DFT results

r2SCAN predicts that the Ta-W-Cr compound Ta2WCr (P4/mmm) has a ħω_p of 6.02 eV, a √⟨v_F²⟩ of 5.37 ×10⁵ m/s, a ρλ of 7.85 ×10⁻¹⁶ Ω m², a minimum plasma frequency of 4.58 eV, a largest intraband plasma frequency of 6.62 eV and a resistivity–mean free path product along the best axis of 6.40 ×10⁻¹⁶ Ω m². r2SCAN gives the V-Cr-Pt compound V3CrPt12 (P4/mmm) a ħω_p of 3.79 eV, a √⟨v_F²⟩ of 2.90 ×10⁵ m/s, a ρλ of 11.5 ×10⁻¹⁶ Ω m², a minimum plasma frequency of 3.27 eV, a largest intraband plasma frequency of 4.02 eV and a resistivity–mean free path product along the best axis of 10.4 ×10⁻¹⁶ Ω m². r2SCAN predicts that the Y-Pd-In compound Y3Pd2In2 (Cmmm) has a ħω_p of 3.75 eV, a √⟨v_F²⟩ of 5.09 ×10⁵ m/s, a ρλ of 19.5 ×10⁻¹⁶ Ω m², a minimum plasma frequency of 2.81 eV, a largest intraband plasma frequency of 4.43 eV and a resistivity–mean free path product along the best axis of 14.3 ×10⁻¹⁶ Ω m². r2SCAN predicts that MgCo4Ge6 (I-42m) has a ħω_p of 2.86 eV, a √⟨v_F²⟩ of 4.24 ×10⁵ m/s, a ρλ of 28.7 ×10⁻¹⁶ Ω m², a minimum plasma frequency of 1.76 eV, a largest intraband plasma frequency of 3.27 eV and a resistivity–mean free path product along the best axis of 22.5 ×10⁻¹⁶ Ω m². r2SCAN predicts that the Ni-Pt compound NiPt (R-3m) has a ħω_p of 6.96 eV, a √⟨v_F²⟩ of 6.38 ×10⁵ m/s, a ρλ of 7.45 ×10⁻¹⁶ Ω m², a minimum plasma frequency of 4.86 eV, a largest intraband plasma frequency of 7.81 eV and a resistivity–mean free path product along the best axis of 6.25 ×10⁻¹⁶ Ω m². r2SCAN gives SrW2Si2C (P4/mmm) a ħω_p of 3.62 eV, a √⟨v_F²⟩ of 4.21 ×10⁵ m/s, a ρλ of 17.8 ×10⁻¹⁶ Ω m², a minimum plasma frequency of 2.32 eV, a largest intraband plasma frequency of 4.11 eV and a resistivity–mean free path product along the best axis of 14.0 ×10⁻¹⁶ Ω m². r2SCAN predicts that YTaCo (P4/nmm) has a ħω_p of 3.81 eV, a √⟨v_F²⟩ of 3.65 ×10⁵ m/s, a ρλ of 12.9 ×10⁻¹⁶ Ω m², a minimum plasma frequency of 2.88 eV, a largest intraband plasma frequency of 4.20 eV and a resistivity–mean free path product along the best axis of 10.7 ×10⁻¹⁶ Ω m². r2SCAN gives the W-Ru-Ga compound W2Ru3Ga (P4/mmm) a ħω_p of 6.44 eV, a √⟨v_F²⟩ of 5.58 ×10⁵ m/s, a ρλ of 7.09 ×10⁻¹⁶ Ω m², a minimum plasma frequency of 4.55 eV, a largest intraband plasma frequency of 7.20 eV and a resistivity–mean free path product along the best axis of 5.70 ×10⁻¹⁶ Ω m². r2SCAN predicts that the W-Pd-Pt compound WPdPt6 (P4/mmm) has a ħω_p of 4.41 eV, a √⟨v_F²⟩ of 3.93 ×10⁵ m/s, a ρλ of 11.5 ×10⁻¹⁶ Ω m², a minimum plasma frequency of 2.75 eV, a largest intraband plasma frequency of 5.03 eV and a resistivity–mean free path product along the best axis of 9.26 ×10⁻¹⁶ Ω m². r2SCAN predicts that the Zn-In-Ga compound Zn2InGa5 (Immm) has a ħω_p of 7.17 eV, a √⟨v_F²⟩ of 10.5 ×10⁵ m/s, a ρλ of 10.7 ×10⁻¹⁶ Ω m², a minimum plasma frequency of 6.54 eV, a largest intraband plasma frequency of 8.01 eV and a resistivity–mean free path product along the best axis of 9.12 ×10⁻¹⁶ Ω m². r2SCAN predicts that the Sc-Ni compound Sc3Ni2 (P-3m1) has a ħω_p of 3.73 eV, a √⟨v_F²⟩ of 4.42 ×10⁵ m/s, a ρλ of 16.0 ×10⁻¹⁶ Ω m², a minimum plasma frequency of 3.59 eV, a largest intraband plasma frequency of 3.99 eV and a resistivity–mean free path product along the best axis of 14.5 ×10⁻¹⁶ Ω m². r2SCAN predicts that Li3N-type Na3N has a ħω_p of 0.47 eV, a √⟨v_F²⟩ of 2.11 ×10⁵ m/s and a ρλ of 715 ×10⁻¹⁶ Ω m². r2SCAN gives Sr2PtZn3Al4 (P-4m2) a ħω_p of 5.29 eV, a √⟨v_F²⟩ of 7.22 ×10⁵ m/s, a ρλ of 13.1 ×10⁻¹⁶ Ω m², a minimum plasma frequency of 4.11 eV, a largest intraband plasma frequency of 5.80 eV and a resistivity–mean free path product along the best axis of 10.8 ×10⁻¹⁶ Ω m². r2SCAN predicts that Zn5Ga2Al2 (Imma) has a ħω_p of 6.88 eV, a √⟨v_F²⟩ of 9.60 ×10⁵ m/s, a ρλ of 10.7 ×10⁻¹⁶ Ω m², a minimum plasma frequency of 6.51 eV, a largest intraband plasma frequency of 7.56 eV and a resistivity–mean free path product along the best axis of 9.42 ×10⁻¹⁶ Ω m². r2SCAN gives the Y-Ru-Pd-Ga compound YRuPd2Ga4 (R-3m) a ħω_p of 4.21 eV, a √⟨v_F²⟩ of 5.22 ×10⁵ m/s, a ρλ of 16.1 ×10⁻¹⁶ Ω m², a minimum plasma frequency of 2.30 eV, a largest intraband plasma frequency of 4.89 eV and a resistivity–mean free path product along the best axis of 12.1 ×10⁻¹⁶ Ω m². r2SCAN predicts that the Ca-Ir-Ga compound CaIrGa3 (I4mm) has a ħω_p of 5.68 eV, a √⟨v_F²⟩ of 7.15 ×10⁵ m/s, a ρλ of 11.5 ×10⁻¹⁶ Ω m², a minimum plasma frequency of 5.17 eV, a largest intraband plasma frequency of 5.91 eV and a resistivity–mean free path product along the best axis of 10.6 ×10⁻¹⁶ Ω m². r2SCAN predicts that calcium aluminum germanide (CaAlGe2) (P-3m1) has a ħω_p of 1.49 eV, a √⟨v_F²⟩ of 5.03 ×10⁵ m/s, a ρλ of 117 ×10⁻¹⁶ Ω m², a minimum plasma frequency of 1.22 eV, a largest intraband plasma frequency of 1.61 eV and a resistivity–mean free path product along the best axis of 99.5 ×10⁻¹⁶ Ω m². r2SCAN gives La2Ni3IrGa4 (P-4m2) a ħω_p of 3.95 eV, a √⟨v_F²⟩ of 4.10 ×10⁵ m/s, a ρλ of 13.6 ×10⁻¹⁶ Ω m², a minimum plasma frequency of 2.68 eV, a largest intraband plasma frequency of 4.45 eV and a resistivity–mean free path product along the best axis of 10.7 ×10⁻¹⁶ Ω m². r2SCAN predicts that the La-Ni-Rh compound La2NiRh (Amm2) has a ħω_p of 4.33 eV, a √⟨v_F²⟩ of 5.41 ×10⁵ m/s, a ρλ of 14.6 ×10⁻¹⁶ Ω m², a minimum plasma frequency of 3.56 eV, a largest intraband plasma frequency of 4.75 eV and a resistivity–mean free path product along the best axis of 12.1 ×10⁻¹⁶ Ω m². r2SCAN predicts that Ti2MnIr2AgAl2 (P-4m2) has a ħω_p of 3.06 eV, a √⟨v_F²⟩ of 4.24 ×10⁵ m/s, a ρλ of 23.6 ×10⁻¹⁶ Ω m², a minimum plasma frequency of 3.05 eV, a largest intraband plasma frequency of 3.07 eV and a resistivity–mean free path product along the best axis of 22.2 ×10⁻¹⁶ Ω m². r2SCAN gives K3Na2TlF9 (P-3m1) a ħω_p of 0.64 eV, a √⟨v_F²⟩ of 0.61 ×10⁵ m/s, a ρλ of 88.1 ×10⁻¹⁶ Ω m², a minimum plasma frequency of 0.13 eV, a largest intraband plasma frequency of 0.78 eV and a resistivity–mean free path product along the best axis of 60.6 ×10⁻¹⁶ Ω m². r2SCAN predicts that TiVGeC (P-6m2) has a ħω_p of 3.96 eV, a √⟨v_F²⟩ of 3.85 ×10⁵ m/s, a ρλ of 13.5 ×10⁻¹⁶ Ω m², a minimum plasma frequency of 3.03 eV, a largest intraband plasma frequency of 4.35 eV and a resistivity–mean free path product along the best axis of 11.2 ×10⁻¹⁶ Ω m². r2SCAN predicts that the V-Co-Ir compound V2CoIr9 (P4/mmm) has a ħω_p of 4.66 eV, a √⟨v_F²⟩ of 4.48 ×10⁵ m/s, a ρλ of 11.2 ×10⁻¹⁶ Ω m², a minimum plasma frequency of 3.29 eV, a largest intraband plasma frequency of 5.21 eV and a resistivity–mean free path product along the best axis of 8.79 ×10⁻¹⁶ Ω m². r2SCAN predicts that iron nickel silicide (Fe4Ni15Si) (P4/mmm) has a ħω_p of 4.63 eV, a √⟨v_F²⟩ of 3.80 ×10⁵ m/s, a ρλ of 12.0 ×10⁻¹⁶ Ω m², a minimum plasma frequency of 4.11 eV, a largest intraband plasma frequency of 4.87 eV and a resistivity–mean free path product along the best axis of 10.7 ×10⁻¹⁶ Ω m². r2SCAN predicts that strontium palladium telluride (SrPd3Te) (I4mm) has a ħω_p of 3.40 eV, a √⟨v_F²⟩ of 3.41 ×10⁵ m/s, a ρλ of 15.5 ×10⁻¹⁶ Ω m², a minimum plasma frequency of 3.35 eV, a largest intraband plasma frequency of 3.43 eV and a resistivity–mean free path product along the best axis of 15.2 ×10⁻¹⁶ Ω m². r2SCAN+rVV10 gives Ag3HgCl6 (P21/c) a ħω_p of 1.31 eV, a √⟨v_F²⟩ of 1.69 ×10⁵ m/s, a ρλ of 50.5 ×10⁻¹⁶ Ω m², a minimum plasma frequency of 0.41 eV, a largest intraband plasma frequency of 2.12 eV and a resistivity–mean free path product along the best axis of 19.8 ×10⁻¹⁶ Ω m². r2SCAN+rVV10 gives barium tin antimonide (Ba3Sn2Sb4) (C2/m) a ħω_p of 1.36 eV, a √⟨v_F²⟩ of 3.55 ×10⁵ m/s, a ρλ of 102 ×10⁻¹⁶ Ω m², a minimum plasma frequency of 0.81 eV, a largest intraband plasma frequency of 1.74 eV and a resistivity–mean free path product along the best axis of 66.9 ×10⁻¹⁶ Ω m². r2SCAN gives magnesium iridium boride (Mg6Ir11B6) (Pmmm) a ħω_p of 3.42 eV, a √⟨v_F²⟩ of 5.90 ×10⁵ m/s, a ρλ of 26.5 ×10⁻¹⁶ Ω m², a minimum plasma frequency of 2.53 eV, a largest intraband plasma frequency of 4.02 eV and a resistivity–mean free path product along the best axis of 20.8 ×10⁻¹⁶ Ω m². r2SCAN gives Ho2FeC4 (Ibam) a ħω_p of 0.49 eV, a √⟨v_F²⟩ of 2.03 ×10⁵ m/s, a ρλ of 447 ×10⁻¹⁶ Ω m², a minimum plasma frequency of 0.38 eV, a largest intraband plasma frequency of 0.64 eV and a resistivity–mean free path product along the best axis of 279 ×10⁻¹⁶ Ω m². r2SCAN predicts that Ba4MgSb3O12 (Im-3m) has a ħω_p of 2.50 eV, a √⟨v_F²⟩ of 6.92 ×10⁵ m/s and a ρλ of 54.5 ×10⁻¹⁶ Ω m². r2SCAN gives the Ti-Fe-Sn compound TiFeSn (Pnma) a ħω_p of 1.96 eV, a √⟨v_F²⟩ of 2.37 ×10⁵ m/s, a ρλ of 37.7 ×10⁻¹⁶ Ω m², a minimum plasma frequency of 1.87 eV, a largest intraband plasma frequency of 2.09 eV and a resistivity–mean free path product along the best axis of 33.4 ×10⁻¹⁶ Ω m². r2SCAN predicts that Ag3ScSb3Se8 (R-3m) has a ħω_p of 2.81 eV, a √⟨v_F²⟩ of 5.36 ×10⁵ m/s, a ρλ of 35.2 ×10⁻¹⁶ Ω m², a minimum plasma frequency of 2.46 eV, a largest intraband plasma frequency of 2.96 eV and a resistivity–mean free path product along the best axis of 32.4 ×10⁻¹⁶ Ω m².